- Cd2ZnS3 (Imm2), (010) surface: r²SCAN surface energy γ 0.49 J/m2
- SrTe2 (I4/mcm), CB electrons: HSE06 + spin-orbit coupling highest power factor normalised by the relaxation time at 300 K with a Seebeck coefficient of magnitude no less than 100 microvolts per K 45 ×10¹⁰ W/(m K² s)
- Al7Ag2Ca3 (R-3m): r²SCAN phonon energy at which the cumulative resistivity at 77 K reaches 50% of its total 18 meV
- Cr2W3VB4 (Amm2): r²SCAN modulus of elasticity in shear 230 GPa, elastic modulus 560 GPa, transverse contraction ratio 0.22, ρ 12.1 g/cm^3, bulk modulus 333 GPa, universal anisotropy index (5G_V/G_R + K_V/K_R − 6) 0.07
- Pd8Al (I4/mmm): HSE06 calculated electronic band gap 0.00 eV
- ZnLa2Se4 (P2_1/m): r²SCAN+rVV10 m_h* along b 0.21 m_0, hole effective mass along a 2.2 m_0, m_h* (⊥ ab plane) 2.3 m_0
- Au5CaGe2 (Immm): r²SCAN plasma frequency 4.81 eV, v_F,rms 7.84 ×10⁵ m/s, resistivity–mean free path product (ρλ) 17.3 ×10⁻¹⁶ Ω m², minimum plasma frequency 4.74 eV, maximum Drude plasma frequency 4.87 eV, resistivity × MFP along the best axis 16.2 ×10⁻¹⁶ Ω m²
- C8H9NO6 (Pc): r²SCAN+rVV10 EFG tensor eigenvalue V_zz for N 2.63 ×10²¹ V/m², electric field gradient asymmetry η at the nitrogen nucleus 0.65, magnitude of the N quadrupole coupling constant 1.30 MHz, highest N NQR frequency 1.18 MHz
- BiAgRbF5 (C2/c): HSE06 calculated direct gap E_g^dir 4.75 eV, calculated E_g^SOC 4.09 eV, calculated minimum direct band gap with spin-orbit coupling 4.21 eV
- Tl3Cu3Ta2S8 (C2), Cu on Ta's site: HSE06 (remark: further charges may be stable) E(3-/4-) - E_VBM 1.78 eV, E_CBM - E(3-/4-) 0.84 eV
- amorphous Al52Lu21Hf18Si9 oxide: r²SCAN+rVV10 (remark: a learned potential made the glass) Cahill-Pohl minimum thermal conductivity at 300 K 1.0 W m⁻¹ K⁻¹, high-temperature k_min from the Cahill model 1.2 W m⁻¹ K⁻¹, longitudinal sound speed c_L 5.49 km s⁻¹, transverse sound velocity 2.94 km s⁻¹
- 1T-platinum(IV) selenide (P-3m1), Se 3d, reference: 2H-NbSe2, in space group 194: r²SCAN core-level binding energy referenced to the Fermi level 54.34 eV, ΔBE 1.24 eV, initial-state contribution to the binding energy shift 1.41 eV, relaxation contribution to the binding energy shift -0.17 eV
- TbMg (Pm-3m): r²SCAN average interband dielectric loss factor ε″ over the 800–2500 nm band 23
- Mn2Sn3O8 (C2/m): r²SCAN+U convex hull distance ΔE_hull 57 meV per atom, ρ 5.83 g/cm^3, formation energy per atom including spin-orbit coupling -1.916 eV/atom
- Zn2Rb2AsP (P-6m2), V_Rb, growth conditions giving the lowest defect formation energy: r²SCAN+rVV10 with HSE06 band edges E_form (E_F at midgap) 0.57 eV
- Zr2CrIr2CuAl2 (P-4m2): r²SCAN Cu 3d orbital occupancy per atom 9.7, normalized first moment of the occupied Cu 3d projected density of states about E_F -3.43 eV, Al 3p orbital occupancy per atom 2.5, normalized first moment of the occupied Al 3p projected density of states about E_F -3.56 eV
- ordered Sr0.75Ca0.25O (Pm-3m): r²SCAN C11 192 GPa, C12 51.0 GPa, C44 59.4 GPa
- Al2Te5 (I4/m): r²SCAN+rVV10 and r²SCAN conduction-band Fröhlich electron–phonon coupling constant 0.908, polaron binding energy E_pol (electron) 20 meV, average ħω_LO 22 meV
- AlInP2(100) [zincblende (110)] deposited on AgGaTe2(101): r²SCAN+rVV10 with HSE06 band edges valence band offset (AlInP2 relative to AgGaTe2) -0.629 eV, conduction band offset (AlInP2 relative to AgGaTe2) 0.499 eV
- Al2AuPt2Ru (P-4m2): PET-MAD-S 1.6 (machine-learned potential) lowest zone-centre optic mode frequency (negative when imaginary) 77.53 cm⁻¹
- YZnGe (P63/mmc), Ge and Zn on each other's sites, charge: 0: r²SCAN ΔE for site exchange of a nearby atom pair 1.12 eV
- FeTcTiSb (F-43m): r²SCAN Sb 5s orbital occupancy per atom 1.4, centroid of the occupied Sb 5s PDOS (E_VBM = 0) -11.43 eV, Sb 5p orbital occupancy per atom 3.4, centroid of the occupied Sb 5p PDOS (E_VBM = 0) -5.31 eV
- gamma titanium monoaluminide, +1% [001] uniaxial strain: EAM (force field) atomic volume 16.8 Å^3/atom
- AgInTe2(001) with a TiN(100) overlayer: r²SCAN+rVV10 shortest distance across the interface 2.87 Å, interface dipole potential -2.95 eV
- IrMn3Nb2 (C2/m): r²SCAN plasma frequency 1.89 eV, v_F,rms 1.49 ×10⁵ m/s, resistivity–mean free path product (ρλ) 22.3 ×10⁻¹⁶ Ω m², minimum plasma frequency 1.84 eV, maximum Drude plasma frequency 1.99 eV, resistivity × MFP along the best axis 20.5 ×10⁻¹⁶ Ω m²
- Pt2Ru (I4/mmm), Ru_Pt^0, calculated in a cell of 27 atoms: EV93 electronic DOS in a window of about ±0.4 eV centered on the Fermi energy 1.300 states/eV per atom
- KBiTe2 (R3m): HSE06 calculated lowest direct bandgap 1.887 eV
- RhSrAsO6 (P312): r²SCAN CBM effective mass 14.00 m_0
- glassy AlPO4: r²SCAN+rVV10 (remark: a learned potential made the glass; this method failed its lab check; its conductivities tend to be low) Allen-Feldman thermal conductivity at 100 K 0.422 W m⁻¹ K⁻¹, Allen-Feldman thermal conductivity at 150 K 0.574 W m⁻¹ K⁻¹, Allen-Feldman thermal conductivity at 200 K 0.681 W m⁻¹ K⁻¹, Allen-Feldman thermal conductivity at 250 K 0.759 W m⁻¹ K⁻¹, Allen-Feldman thermal conductivity at 400 K 0.898 W m⁻¹ K⁻¹, Allen-Feldman thermal conductivity at 500 K 0.949 W m⁻¹ K⁻¹
- ordered Mg0.5Zn0.5Se (Cm), Li_Mg, lattice site 2a (0 0 0), growth environment most favourable for its incorporation: r²SCAN+rVV10 with HSE06 band edges (remark: further charges may be stable) formation energy in the 0 charge state with the Fermi level at the valence band maximum 0.93 eV, formation energy in the -1 charge state with the Fermi level at the valence band maximum 1.59 eV
- C21H30CuF6Sb (R3): HSE06 calculated direct gap E_g^dir 4.76 eV, calculated E_g^SOC 4.75 eV, calculated minimum direct band gap with spin-orbit coupling 4.76 eV
- WC-type zirconium monotelluride, dilute Ba dopant: r²SCAN (remark: it replaces Zr) heat of solution ΔH_sol at the solubility limit 3.60 eV, change in volume on solute incorporation 28.5 Å³ per solute atom